Simulation summary

## GaSb0.25As0.75/AlAs heterostructure, (001) orientation, at the in-plane lattice constant of GaSb0.25As0.75
HSE06 + SOC results
conduction-band offset (AlAs minus GaSb0.25As0.75): 0.182 eV
valence-band offset (GaSb0.25As0.75 minus AlAs): 0.788 eV
computed energy gap of GaSb0.25As0.75: 0.863 eV
computed energy gap of AlAs: 1.832 eV

## GaSb0.3125P0.6875/AlP0.0625As0.9375 heterostructure, (110) orientation, at the in-plane lattice constant of GaAs
HSE06 + SOC results
conduction-band offset (AlP0.0625As0.9375 minus GaSb0.3125P0.6875): -0.276 eV
valence-band offset (GaSb0.3125P0.6875 minus AlP0.0625As0.9375): 0.785 eV
computed energy gap of GaSb0.3125P0.6875: 1.477 eV
computed energy gap of AlP0.0625As0.9375: 1.986 eV

## In0.125Al0.4375Ga0.4375N/Ga0.875Al0.125N heterostructure, (0001) orientation, at the in-plane lattice constant of GaN
HSE06 + SOC results
conduction-band offset (Ga0.875Al0.125N minus In0.125Al0.4375Ga0.4375N): 0.0195 eV
computed energy gap of In0.125Al0.4375Ga0.4375N: 3.55 eV
computed energy gap of Ga0.875Al0.125N: 3.47 eV

## AlSb0.375P0.625/Ge heterostructure, (110) orientation, at the in-plane lattice constant of Ge
HSE06 + SOC results
remark: this method failed a lab check: barrier for electrons
conduction-band offset (Ge minus AlSb0.375P0.625): 0.234 eV

## GaSb0.125As0.875/InAs heterostructure, (001) orientation, at the in-plane lattice constant of InP
HSE06 + SOC results
conduction-band offset (InAs minus GaSb0.125As0.875): -0.352 eV
valence-band offset (GaSb0.125As0.875 minus InAs): 0.102 eV
computed energy gap of GaSb0.125As0.875: 0.569 eV
computed energy gap of InAs: 0.319 eV

## Cd0.9375Zn0.0625Se/Mg0.1875Cd0.8125Se heterostructure, (001) orientation, at the in-plane lattice constant of Zn0.125Cd0.875Se
HSE06 + SOC results
conduction-band offset (Mg0.1875Cd0.8125Se minus Cd0.9375Zn0.0625Se): 0.184 eV
valence-band offset (Cd0.9375Zn0.0625Se minus Mg0.1875Cd0.8125Se): 0.148 eV
computed energy gap of Cd0.9375Zn0.0625Se: 1.41 eV
computed energy gap of Mg0.1875Cd0.8125Se: 1.74 eV

## Ga0.25Al0.75As/In0.625Al0.375As0.375P0.625 heterostructure, (001) orientation, at the in-plane lattice constant of GaAs
HSE06 + SOC results
conduction-band offset (In0.625Al0.375As0.375P0.625 minus Ga0.25Al0.75As): -0.071 eV
valence-band offset (Ga0.25Al0.75As minus In0.625Al0.375As0.375P0.625): -0.052 eV
computed energy gap of Ga0.25Al0.75As: 1.961 eV
computed energy gap of In0.625Al0.375As0.375P0.625: 1.838 eV

## In0.5625Al0.4375As0.875Sb0.125/GaAs0.3125Sb0.6875 on In0.75Ga0.25As(110)
HSE06 + SOC results
conduction-band offset (GaAs0.3125Sb0.6875 minus In0.5625Al0.4375As0.875Sb0.125): 0.165 eV
valence-band offset (In0.5625Al0.4375As0.875Sb0.125 minus GaAs0.3125Sb0.6875): -0.579 eV
computed energy gap of In0.5625Al0.4375As0.875Sb0.125: 0.987 eV
computed energy gap of GaAs0.3125Sb0.6875: 0.573 eV